DFT results

r²SCAN run on B2 CoFe (Pm-3m) finished: net magnetic moment = 4.83 μB/formula unit
BEEF-vdW run on orthorhombic Fe3PtPd2 (No. 47) finished: magnetic moment per formula unit = 9.75 μB
HSE06+D3 run on monoclinic NbS2Br2 (No. 12) finished: magnetic moment per formula unit = 0.00 μB
r²SCAN run on hexagonal Nb2Cu3Sb4 (No. 194) finished: total magnetic moment per formula unit = 0.00 μB
r2SCAN+rVV10 run on tetragonal Sc2Ta2W3Re2 (No. 107) (remark: the magnetic order is undecided) finished: net magnetic moment = 0.84 μB/formula unit
HSE run on hexagonal caesium tetrafluoroaluminate finished: net magnetic moment = 0.00 μB per formula unit
DFT-LDA run on Sr2MgReO6 (Fm-3m) finished: magnetic moment = 0.00 μB per formula unit
GGA-PBEsol run on trigonal Fe2Pt7 (No. 162) finished: total spin moment = 8.40 μB per formula unit
r²SCAN run on Fe4Ni7Ir (P-1) finished: total spin moment = 17.36 μB per formula unit
GGA-PBE run on GdInPb (P63/mmc) (remark: another spin order may be lower) finished: net magnetisation per formula unit = 7.14 μB
PBEsol+SOC run on trigonal MnPbTeO6 (No. 149) (remark: not the ground state) finished: magnetic moment = 3.00 μB per formula unit
r2SCAN+rVV10 run on Rb3LiSc2Cl9 (P-3m1) finished: net magnetisation per formula unit = 1.00 μB
HSE run on orthorhombic K2Zn3Se4 (No. 72) finished: magnetic moment = 0.00 μB per formula unit
GGA-PBEsol run on CoCuPt8 (Cmmm) (remark: another spin order may be lower) finished: magnetic moment per formula unit = 3.00 μB
r²SCAN run on O3-type sodium thiochromite (No. 166) (remark: the magnetic order is undecided) finished: net magnetic moment = 3.0 μB/formula unit
r²SCAN run on tetragonal Mg2VH6 (No. 136) finished: total magnetic moment per formula unit = 0.00 μB
PBE+U run on rhombohedral Cr7MnO12 (No. 148) (remark: another spin order may be lower) finished: magnetic moment per formula unit = 25.0 μB
r2SCAN+rVV10 run on cubic La6CBi2 (No. 225) finished: magnetic moment = 2.91 μB/formula unit
r2SCAN+rVV10 run on rhombohedral HgGa2Al2 (No. 166) finished: magnetic moment per formula unit = 0.00 μB
r²SCAN run on Li4BaCaPt4 (P4/mmm) finished: total magnetic moment = 0.00 μB per formula unit
LAK run on CrCu3 (Pm-3m) (remark: not the ground state) finished: net moment = 4.37 μB/formula unit
r²SCAN run on orthorhombic Ni2Zn (No. 62) finished: total spin moment per formula unit = 0.40 μB
r²SCAN run on ZrNi4C2 (P42/mnm) finished: total magnetic moment = 0.00 μB/formula unit
r2SCAN+rVV10 run on Ag7CdMnIn7Te12Se4 (P1) finished: total spin moment = 0.00 μB/formula unit
r²SCAN run on rhombohedral ThCo3B (No. 166) finished: magnetic moment per formula unit = 0.00 μB
r2SCAN+U run on PbMn3O4 (I-42m) (remark: the magnetic order is undecided) finished: magnetic moment = 0.00 μB per formula unit
HSE06+D3 run on orthorhombic Cu2SiSeS2 (No. 36) finished: net moment per formula unit = 0.00 μB
r²SCAN run on monoclinic Lu2IrGe2 (No. 12) finished: net magnetic moment = 0.00 μB/formula unit
r²SCAN run on tetragonal TaVCrB2 (No. 87) finished: total magnetic moment = 0.19 μB per formula unit
BLYP run on B27-titanium monoboride finished: magnetic moment = 0.00 μB/formula unit
GGA-PBEsol run on tetragonal La5YIn2 (No. 139) finished: magnetic moment = 0.00 μB per formula unit
r²SCAN run on rhombohedral Rb3(CO3)F (No. 167) finished: total magnetic moment = 0.00 μB per formula unit